Simulation summary

Compound, Space group, Method, Remark, Result
Cs5AuI4, I4/mmm, PET-OMat-S (machine-learned potential), -, shear modulus (Hill average) 3.90 GPa; Young's modulus (Hill average) 10.11 GPa; elastic constant C11 13.24 GPa; elastic constant C12 8.63 GPa; elastic constant C13 2.92 GPa; elastic constant C33 18.77 GPa
rhombohedral Bi1 Ga1 O3, No. 161, DFT (r2SCAN), -, shear modulus (Hill average) 47.17 GPa; Young's modulus (Hill average) 125.4 GPa; elastic constant C11 251.7 GPa; elastic constant C12 133.2 GPa; elastic constant C13 45.84 GPa
PbSi2Ge, Cm, PET-OMAD-S (machine-learned potential), -, shear modulus (Hill average) 26.00 GPa; Young's modulus (Hill average) 67.67 GPa; highest zone-centre vibration of the computed cell 431.2 cm⁻¹; energy of mixing from PbSi3 and PbGe3 in the C2/m structure 6.927 meV/atom; Poisson's ratio (Hill average) 0.301; longitudinal speed of sound in a polycrystal 4.048 km/s
tetragonal Co1 Ge2 Ni2 W1, No. 99, PET-OMat-S (machine-learned potential), -, shear modulus (Hill average) 41.76 GPa; Young's modulus (Hill average) 116.2 GPa; elastic constant C11 206.2 GPa; elastic constant C12 175.2 GPa; elastic constant C13 144.5 GPa; elastic constant C33 265.9 GPa
trigonal Al2 Co8 Mo1 W1, No. 156, DFT (r2SCAN), doubtful, shear modulus (Hill average) 60.69 GPa; Young's modulus (Hill average) 164.9 GPa; elastic constant C11 285.2 GPa; elastic constant C12 160.4 GPa; elastic constant C13 137.2 GPa; elastic constant C33 308.9 GPa
orthorhombic Co1 Ta1 Ti1, No. 69, MACE-MPA-0 (machine-learned potential), -, shear modulus (Hill average) 47.55 GPa; Young's modulus (Hill average) 130.4 GPa; highest zone-centre vibration of the computed cell 212.9 cm⁻¹; Poisson's ratio (Hill average) 0.371; longitudinal speed of sound in a polycrystal 4.708 km/s; transverse speed of sound in a polycrystal 2.129 km/s
tetragonal Mn1 Ni2 Pd1, No. 123, PET-OMat-S (machine-learned potential), -, shear modulus (Hill average) 79.06 GPa; Young's modulus (Hill average) 203.3 GPa; elastic constant C11 224.9 GPa; elastic constant C12 124.6 GPa; elastic constant C13 128.2 GPa; elastic constant C33 210.8 GPa
tetragonal Al1 Hf1 N1, No. 129, PET-OMat-S (machine-learned potential), -, shear modulus (Hill average) 87.78 GPa; Young's modulus (Hill average) 224.6 GPa; elastic constant C11 269.6 GPa; elastic constant C12 155.8 GPa; elastic constant C13 111.8 GPa; elastic constant C33 240.0 GPa
monoclinic S1 Se7 Sn3 Ti1, No. 8, r2SCAN+rVV10, -, shear modulus (Hill average) 18.69 GPa; Young's modulus (Hill average) 46.63 GPa; Poisson's ratio (Hill average) 0.248
trigonal Br6 Ge1 In1 Rb1, No. 149, PET-OMat-S (machine-learned potential), -, shear modulus (Hill average) 4.03 GPa; Young's modulus (Hill average) 10.79 GPa; elastic constant C11 22.64 GPa; elastic constant C12 13.49 GPa; elastic constant C13 7.79 GPa; elastic constant C33 10.26 GPa
tetragonal Au4 Pd4 Pt1, No. 139, EAM (force field), -, shear modulus (Hill average) 38.69 GPa; Young's modulus (Hill average) 108.1 GPa; elastic constant C11 242.0 GPa; elastic constant C12 125.8 GPa; elastic constant C13 160.9 GPa; elastic constant C33 205.5 GPa
cubic ordered Mg0.25Hg0.75O, No. 215, GAM, doubtful: the cell is unstable against strain in DFT, shear modulus (Hill average) 20.00 GPa; Young's modulus (Hill average) 55.43 GPa; elastic constant C11 94.86 GPa; elastic constant C12 73.87 GPa; elastic constant C44 30.75 GPa; Poisson's ratio (Hill average) 0.386
orthorhombic Cu3 Mn1 Se2 Te2, No. 35, SevenNet-l3i5 (machine-learned potential), -, shear modulus (Hill average) 9.54 GPa; Young's modulus (Hill average) 25.72 GPa; Poisson's ratio (Hill average) 0.348; longitudinal speed of sound in a polycrystal 2.642 km/s; transverse speed of sound in a polycrystal 1.277 km/s; elastic Debye temperature 149.5 K
C2H8Cl2N4Se2Zn, P-1, MACE-MPA-0+D3(BJ) (machine-learned potential), -, shear modulus (Hill average) 4.44 GPa; Young's modulus (Hill average) 12.00 GPa; Poisson's ratio (Hill average) 0.352
tetragonal Ag2 Cd1 Si1 Te4, No. 121, DFT (r2SCAN), -, shear modulus (Hill average) 14.72 GPa; Young's modulus (Hill average) 39.79 GPa; elastic constant C11 57.67 GPa; elastic constant C12 38.74 GPa; elastic constant C13 38.48 GPa
trigonal Mg2 Se3 Te3 Zn4, No. 156, PET-OMAD-S (machine-learned potential), -, shear modulus (Hill average) 18.34 GPa; Young's modulus (Hill average) 48.88 GPa; elastic constant C11 78.03 GPa; elastic constant C12 35.51 GPa; elastic constant C13 30.56 GPa; elastic constant C33 88.68 GPa
tetragonal Cu2 Hg1 Sb1 Se4, No. 121, PET-MAD-S 1.6 (machine-learned potential), -, shear modulus (Hill average) 6.59 GPa; Young's modulus (Hill average) 19.01 GPa; elastic constant C11 65.71 GPa; elastic constant C12 50.17 GPa; elastic constant C13 49.70 GPa; elastic constant C33 68.90 GPa
cubic ordered Ba0.75Sr0.25Po, No. 221, DFT (r2SCAN), -, shear modulus (Hill average) 16.85 GPa; Young's modulus (Hill average) 42.19 GPa; elastic constant C11 68.00 GPa; elastic constant C12 8.58 GPa; elastic constant C44 11.30 GPa
tetragonal Al4 Fe1 Sc2 Sn2, No. 139, SevenNet-l3i5 (machine-learned potential), -, shear modulus (Hill average) 20.48 GPa; Young's modulus (Hill average) 57.01 GPa; elastic constant C11 144.2 GPa; elastic constant C12 63.94 GPa; elastic constant C13 51.07 GPa; elastic constant C33 172.7 GPa
trigonal Cs1 Ge1 I1 O6, No. 149, AM05, -, shear modulus (Hill average) 24.96 GPa; Young's modulus (Hill average) 64.75 GPa; elastic constant C11 145.6 GPa; elastic constant C12 65.60 GPa; elastic constant C13 16.89 GPa
Co4NiIn5, P4/mmm, DFT (r2SCAN), doubtful, shear modulus (Hill average) 63.03 GPa; Young's modulus (Hill average) 162.6 GPa; elastic constant C11 184.5 GPa; elastic constant C12 105.6 GPa; elastic constant C13 99.32 GPa; elastic constant C33 183.6 GPa
trigonal Cd3 S5 Se1 Zn3, No. 156, PET-OMAD-S (machine-learned potential), -, shear modulus (Hill average) 22.75 GPa; Young's modulus (Hill average) 61.03 GPa; elastic constant C11 93.18 GPa; elastic constant C12 50.15 GPa; elastic constant C13 43.50 GPa; elastic constant C33 118.0 GPa
Mg3CdO4, R-3m, MACE-MPA-0 (machine-learned potential), -, shear modulus (Hill average) 82.59 GPa; Young's modulus (Hill average) 208.0 GPa; elastic constant C11 262.7 GPa; elastic constant C12 85.15 GPa; elastic constant C13 78.83 GPa; elastic constant C33 285.3 GPa
tetragonal Ag1 In5 La1, No. 123, PET-OMAD-S (machine-learned potential), -, shear modulus (Hill average) 18.36 GPa; Young's modulus (Hill average) 49.59 GPa; elastic constant C11 82.82 GPa; elastic constant C12 31.74 GPa; elastic constant C13 47.92 GPa; elastic constant C33 79.64 GPa